Ca3F7 (C2/m, #12) by r2SCAN shifted to the HSE06 gap → calculated onset above band gap 0.06 eV, onset of direct absorption at 10 per μm 3.23 eV, direct absorption at 589 nm 0.00 per μm, efficiency of an ideal solar cell 0.5 μm thick by direct absorption 2.7 %
AgBiP2S6 (P-1, #2) by r2SCAN+rVV10 shifted to the HSE06 gap → calculated onset above band gap 0.63 eV, onset of direct absorption at 10 per μm 3.13 eV, direct absorption at 589 nm 0.00 per μm, efficiency of an ideal solar cell 0.5 μm thick by direct absorption 9.4 %
Cs2AgPdCl5 (P4/mmm) by r2SCAN+rVV10 shifted to the HSE06 gap → calculated onset above band gap 0.68 eV, onset of direct absorption at 10 per μm 2.43 eV, direct absorption at 589 nm 0.00 per μm, efficiency of an ideal solar cell 0.5 μm thick by direct absorption 11.9 %
RbTlS3 (P21, #4) by r2SCAN+rVV10 shifted to the HSE06 gap → calculated onset above band gap 0.12 eV, onset of direct absorption at 10 per μm 2.35 eV, direct absorption at 589 nm 4.9 per μm, efficiency of an ideal solar cell 0.5 μm thick by direct absorption 22.2 %
PdCrTiO6 (P42nm, #102) by r2SCAN shifted to the HSE06 gap → calculated onset above band gap 0.01 eV, onset of direct absorption at 10 per μm 2.00 eV, direct absorption at 589 nm 13 per μm, efficiency of an ideal solar cell 0.5 μm thick by direct absorption 23.7 %
Li3CePu2Se6 (C2/m, #12) by r2SCAN shifted to the HSE06 gap → calculated onset above band gap 0.03 eV, onset of direct absorption at 10 per μm 3.75 eV, direct absorption at 589 nm 0.00 per μm, efficiency of an ideal solar cell 0.5 μm thick by direct absorption 6.2 %
CdIn2GeN4 (I-42m, #121) by r2SCAN shifted to the HSE06 gap → calculated onset above band gap 0.06 eV, onset of direct absorption at 10 per μm 2.38 eV, direct absorption at 589 nm 8.5 per μm, efficiency of an ideal solar cell 0.5 μm thick by direct absorption 31.1 %
P-AuBr by r2SCAN+rVV10 shifted to the HSE06 gap → calculated onset above band gap 0.44 eV, onset of direct absorption at 10 per μm 3.47 eV, direct absorption at 589 nm 0.00 per μm, efficiency of an ideal solar cell 0.5 μm thick by direct absorption 5.8 %
Bi2CdCoO6 (P1, #1) by r2SCAN+U shifted to the HSE06 gap → calculated onset above band gap 0.21 eV, onset of direct absorption at 10 per μm 2.11 eV, direct absorption at 589 nm 9.0 per μm, efficiency of an ideal solar cell 0.5 μm thick by direct absorption 20.1 %
Na2TlPuI6 (R3, #146) by r2SCAN+rVV10 shifted to the HSE06 gap → calculated onset above band gap 0.24 eV, onset of direct absorption at 10 per μm 4.81 eV, direct absorption at 589 nm 0.00 per μm, efficiency of an ideal solar cell 0.5 μm thick by direct absorption 4.6 %
Li2CeAs2 (P-3m1, #164) by r2SCAN shifted to the HSE06 gap → calculated onset above band gap 0.48 eV, onset of direct absorption at 10 per μm 1.79 eV, direct absorption at 589 nm 30 per μm, efficiency of an ideal solar cell 0.5 μm thick by direct absorption 19.2 %
Al2SnS4 (Cccm) by r2SCAN shifted to the HSE06 gap → calculated onset above band gap 0.43 eV, onset of direct absorption at 10 per μm 3.32 eV, direct absorption at 589 nm 0.00 per μm, efficiency of an ideal solar cell 0.5 μm thick by direct absorption 3.4 %
Sr2SnSe3 (C2/c) by r2SCAN+rVV10 shifted to the HSE06 gap → calculated onset above band gap 0.08 eV, onset of direct absorption at 10 per μm 2.34 eV, direct absorption at 589 nm 0.00 per μm, efficiency of an ideal solar cell 0.5 μm thick by direct absorption 17.3 %
Cs2YPu3O12 (C2/m) by r2SCAN shifted to the HSE06 gap → calculated onset above band gap 0.10 eV, onset of direct absorption at 10 per μm 2.43 eV, direct absorption at 589 nm 0.00 per μm, efficiency of an ideal solar cell 0.5 μm thick by direct absorption 15.8 %
NaMgSbS3 (P21/m, #11) by r2SCAN+rVV10 shifted to the HSE06 gap → calculated onset above band gap 0.25 eV, onset of direct absorption at 10 per μm 2.75 eV, direct absorption at 589 nm 0.39 per μm, efficiency of an ideal solar cell 0.5 μm thick by direct absorption 16.9 %
Sr3PtP2 (Pnma, #62) by r2SCAN+rVV10 shifted to the HSE06 gap → calculated onset above band gap 0.10 eV, onset of direct absorption at 10 per μm 1.64 eV, direct absorption at 589 nm 19 per μm, efficiency of an ideal solar cell 0.5 μm thick by direct absorption 17.1 %